Computed values

monoclinic BiTa6O10(AsO4)5 (P2, No. 3) by r2SCAN+rVV10 -> shear modulus 68 GPa, Young modulus 162 GPa
tetragonal La2MgIr3As4 (lanthanum magnesium iridium arsenide) (P-4m2, No. 115) by DFT (r2SCAN) -> shear modulus 45.1 GPa, Young modulus 121 GPa, Poisson's coefficient ν 0.34, density 10.1 g cm⁻³, bulk modulus of elasticity 129 GPa
monoclinic Sm2AlGe6 (samarium aluminum germanide) (C2/m, No. 12) by DFT (r2SCAN) -> shear modulus 45.7 GPa, Young modulus 116 GPa, Poisson's coefficient ν 0.26, density 6.80 g cm⁻³, bulk modulus of elasticity 81.3 GPa, universal anisotropic index 0.52
cubic Ti-Nb-V-In compound TiNbVIn (F-43m, No. 216) by DFT (r2SCAN) -> shear modulus 56 GPa, Young modulus 147 GPa
monoclinic MgMnV4O12 (magnesium manganese vanadium oxide) (C2, No. 5) by r2SCAN+U -> shear modulus 30.9 GPa, Young modulus 78.6 GPa, Poisson's coefficient ν 0.27, density 3.18 g cm⁻³, bulk modulus of elasticity 56.2 GPa, universal anisotropic index 0.34
hexagonal La-Pt-Sn compound La6PtSn2 (P-62m, No. 189) by DFT (r2SCAN) -> shear modulus 19.8 GPa, Young modulus 52.3 GPa, Poisson's coefficient ν 0.32, density 7.24 g cm⁻³, bulk modulus of elasticity 48.6 GPa, universal anisotropic index 0.08
TiV2B2 (P4/mbm) by DFT (r2SCAN) -> shear modulus 179 GPa, Young modulus 427 GPa, Poisson's coefficient ν 0.20, density 5.51 g cm⁻³, bulk modulus of elasticity 234 GPa, universal anisotropic index 0.10
cubic Ho-In compound HoIn3 (Pm-3m, No. 221) by DFT (r2SCAN) -> shear modulus 27.1 GPa, Young modulus 71.1 GPa, Poisson's coefficient ν 0.31, density 8.75 g cm⁻³, bulk modulus of elasticity 62.5 GPa, universal anisotropic index 0.02
hexagonal Sr-Mg-Cu compound SrMg3Cu2 (P6/mmm, No. 191) by DFT (r2SCAN) -> shear modulus 23.3 GPa, Young modulus 59.5 GPa, Poisson's coefficient ν 0.28, density 3.61 g cm⁻³, bulk modulus of elasticity 44.1 GPa, universal anisotropic index 0.23
Na2ZnB6O11 (C2/c) by DFT (r2SCAN) -> shear modulus 19.5 GPa, Young modulus 52.9 GPa, Poisson's coefficient ν 0.36, density 2.79 g cm⁻³, bulk modulus of elasticity 58.6 GPa, universal anisotropic index 4.0
tetragonal MgPtTeO6 (P4_2nm, No. 102) by DFT (r2SCAN) -> shear modulus 94.2 GPa, Young modulus 244 GPa, Poisson's coefficient ν 0.30, density 7.52 g cm⁻³, bulk modulus of elasticity 197 GPa, universal anisotropic index 2.8
Ca3Au2Zn2As4 (P-3m1) by DFT (r2SCAN) -> shear modulus 34.9 GPa, Young modulus 89.3 GPa, Poisson's coefficient ν 0.28, density 6.49 g cm⁻³, bulk modulus of elasticity 64.2 GPa, universal anisotropic index 0.40
rhombohedral BaYTe2 (barium yttrium telluride) (R-3m, No. 166) by r2SCAN+rVV10 -> shear modulus 26.8 GPa, Young modulus 67.9 GPa, Poisson's coefficient ν 0.27, density 5.75 g cm⁻³, bulk modulus of elasticity 48.2 GPa, universal anisotropic index 2.3
cubic Sc6In2N (scandium indium nitride) (Fm-3m, No. 225) by DFT (r2SCAN) -> shear modulus 43 GPa, Young modulus 110 GPa
rhombohedral YAgAl4Ge2 (yttrium silver aluminum germanide) (R-3m, No. 166) by DFT (r2SCAN) -> shear modulus 50.8 GPa, Young modulus 127 GPa, Poisson's coefficient ν 0.25, density 4.71 g cm⁻³, bulk modulus of elasticity 85.2 GPa, universal anisotropic index 0.28
monoclinic ZrTe2S (P2_1/m, No. 11) by r2SCAN+rVV10 -> shear modulus 15.6 GPa, Young modulus 39.0 GPa, Poisson's coefficient ν 0.25, density 5.72 g cm⁻³, bulk modulus of elasticity 24.6 GPa, universal anisotropic index 1.4
CaMgCu2 (R-3m) by DFT (r2SCAN) -> shear modulus 19.1 GPa, Young modulus 50.1 GPa, Poisson's coefficient ν 0.31, density 3.84 g cm⁻³, bulk modulus of elasticity 40.7 GPa, universal anisotropic index 0.45
rhombohedral Bi3Sb (bismuth antimonide) (R3m, No. 160) by r2SCAN+rVV10 -> shear modulus 20 GPa, Young modulus 50 GPa
monoclinic Ir2VTe6 (iridium vanadium telluride) (C2/m, No. 12) by DFT (r2SCAN) -> shear modulus 43.1 GPa, Young modulus 108 GPa, Poisson's coefficient ν 0.25, density 8.85 g cm⁻³, bulk modulus of elasticity 69.6 GPa, universal anisotropic index 0.43
monoclinic PdPo7O16 (C2, No. 5) by DFT (r2SCAN) -> shear modulus 52 GPa, Young modulus 124 GPa
monoclinic Ba3Zn6Si4TeO20 (C2/m, No. 12) by DFT (r2SCAN) -> shear modulus 46.1 GPa, Young modulus 121 GPa, Poisson's coefficient ν 0.32, density 5.03 g cm⁻³, bulk modulus of elasticity 109 GPa, universal anisotropic index 0.16; vs experiment: Ba3Zn6Si4TeO20 (monoclinic): density 5.025 g/cm³ (X-ray)
tetragonal ordered Mg0.2Cd0.8Se (I-4, No. 82) by r2SCAN+rVV10 -> shear modulus 14.9 GPa, Young modulus 40.9 GPa, Poisson's coefficient ν 0.37, density 5.17 g cm⁻³, bulk modulus of elasticity 53.2 GPa, universal anisotropic index 1.3
monoclinic Ta3Te4Se2 (C2/m, No. 12) by r2SCAN+rVV10 -> shear modulus 25.5 GPa, Young modulus 62.4 GPa, Poisson's coefficient ν 0.22, density 8.81 g cm⁻³, bulk modulus of elasticity 31.5 GPa, universal anisotropic index 2.6
tetragonal CuZn2AlS4 (copper zinc aluminum sulfide) (I-42m, No. 121) by DFT (r2SCAN) -> shear modulus 36.9 GPa, Young modulus 96.3 GPa, Poisson's coefficient ν 0.31, density 3.83 g cm⁻³, bulk modulus of elasticity 83.0 GPa, universal anisotropic index 0.86